| Crystal | Space group | Method | Result |
|---|---|---|---|
| ordered Co3Ge0.5Si0.5 | P4/mmm, No. 123 | r²SCAN | formation energy relative to the convex hull 40 meV atom⁻¹; cohesive energy (E_coh) 4.72 eV/atom; electronic DOS g(EF) 0.58 per eV per atom; band value of the electronic specific heat coefficient 5.44 mJ/(mol K²); theoretical density 8.43 g cm⁻³ |
| HfMn2Pt9 | P4/mmm, No. 123 | r²SCAN | formation energy relative to the convex hull 8 meV atom⁻¹; cohesive energy (E_coh) 6.06 eV/atom; electronic DOS g(EF) 0.73 per eV per atom; band value of the electronic specific heat coefficient 20.8 mJ/(mol K²); theoretical density 18.43 g cm⁻³; energy of formation including the spin-orbit interaction -0.703 eV/atom |